With r2SCAN+SOC, we obtain for Y2Si3Al3 (space group Pmmm) a unit cell volume (8 atoms) of 147.3 Å³ and a volume per atom of 18.41 Å³. Calculations on Ti3In5 (space group Cmmm) with r2SCAN+SOC yield a volume of the conventional unit cell (Z = 2) of 318.2 Å³. With r2SCAN+SOC, we obtain for ZrNb2N3 (space group P-6m2) a unit cell volume of 132.8 Å³ and a number of formula units Z of 2. With r2SCAN+D3(BJ), we obtain for HfTe2 (space group P6_3/mmc) a unit cell volume of 186.4 Å³, a number of formula units Z of 2 and a volume per atom of 31.07 Å³. With SevenNet-0 (machine-learned potential), we obtain for Hf2CrNi (space group P4/mmm) a unit-cell volume (Z = 1) of 64.67 Å³ and a volume per atom of 16.17 Å³. Calculations on K2TeCl4Br2 (space group I4/mmm) with PET-MAD-S 1.6 (machine-learned potential) yield a volume of the unit cell (18 atoms) of 555.9 Å³. With r2SCAN+rVV10, we obtain for Cd2As2PI (space group C2/c) a unit cell volume (Z = 4) of 613.2 Å³ and a volume per atom of 25.55 Å³. Calculations on NaTlAc2Te4 (space group P2/m) with r2SCAN+rVV10 yield a volume of the conventional unit cell of 306.5 Å³ and a number of formula units Z of 1. With DFT-PBE, we obtain for CdZn2O3 (space group C2) a volume of the unit cell of 331.2 Å³, a number of formula units Z of 4 and a volume per atom of 13.80 Å³. With PET-OMat-S (machine-learned potential), we obtain for HfO2 (space group Pca2_1) a cell volume V (12 atoms) of 135.0 Å³. Calculations on Zn7S3Te3Se (space group Cm) with Stillinger-Weber (force field) yield a volume of the unit cell of 671.5 Å³ and a number of atoms in the cell of 28. Calculations on NaHg2GaS4 (space group I-42m) with BLYP yield a volume of the conventional unit cell (Z = 2) of 433.5 Å³. With r2SCAN+U, we obtain for NaMn2O3 (space group P-31m) a volume of the conventional unit cell of 279.4 Å³ and a number of formula units Z of 4. Calculations on ZrSc5GaTe2 (space group Amm2) with PET-OMat-S (machine-learned potential) yield a unit cell volume of 406.7 Å³ and a number of formula units Z of 2. With DFT (r2SCAN), we obtain for NbTiCN (space group Cm) a volume of the unit cell (Z = 2) of 83.59 Å³. Calculations on MgCdSn4O6 (space group Pm) with rev-vdW-DF2 yield a unit cell volume of 216.7 Å³, a number of atoms in the cell of 12 and a volume per atom of 18.06 Å³. Calculations on Mg2Zn3Se4Te (space group R3m) with r2SCAN+D3(BJ) yield a conventional cell volume (hexagonal axes) of 748.7 Å³ and a number of formula units Z of 3. Calculations on NiO (space group P4/nmm) with rev-vdW-DF2 yield a unit-cell volume (4 atoms) of 41.47 Å³ and a volume per atom of 10.37 Å³. With DFT (r2SCAN), we obtain for Sc2O (space group P-3m1) a cell volume V of 46.73 Å³, a number of atoms in the cell of 3 and a volume per atom of 15.58 Å³. With DFT-PBEsol, we obtain for ZnTiF6 (space group Fm-3m) a unit-cell volume (Z = 4) of 468.3 Å³. With DFT (LDA), we obtain for AuZr2 (space group I4/mmm) a unit cell volume of 119.8 Å³ and a number of atoms in the cell of 6. With DFT (r2SCAN), we obtain for GaVO4 (space group Cmcm) a cell volume V (Z = 4) of 274.9 Å³ and a volume per atom of 11.45 Å³. Calculations on Na2Si2O5 (space group Pbcm) with DFT (r2SCAN) yield a cell volume V (36 atoms) of 508.3 Å³. With DFT (LDA), we obtain for CdI2-type SiS2 a cell volume of 52.16 Å³ and a number of formula units Z of 1. With DFT (r2SCAN), we obtain for W3VMn8 (space group P3m1) a volume of the unit cell (12 atoms) of 144.0 Å³. Calculations on 3C-SiC (space group F-43m) with vdW-DF-cx yield a cell volume V (8 atoms) of 83.44 Å³. Calculations on LiZnGaF6 (space group P-31c) with r2SCAN+U yield a volume of the unit cell of 184.7 Å³ and a number of atoms in the cell of 18. With DFT-PBEsol, we obtain for PtPdSb4 (space group Fd-3m) a cell volume V of 2239 Å³, a number of atoms in the cell of 96 and a volume per atom of 23.33 Å³. Calculations on FeGa2Al6 (space group P4/nbm) with DFT (r2SCAN) yield a cell volume (Z = 2) of 297.7 Å³. Calculations on TiBr2 (space group P-3m1) with optB86b-vdW yield a conventional cell volume of 72.99 Å³ and a number of formula units Z of 1. With DFT-PBEsol, we obtain for InGa3P4 (space group R3m) a volume of the unit cell (hexagonal axes) of 513.3 Å³, a number of formula units Z of 3 and a volume per atom of 21.39 Å³. Calculations on Ni3Cu2Al5 (space group Cmmm) with DFT (r2SCAN) yield a cell volume V of 243.2 Å³ and a number of formula units Z of 2.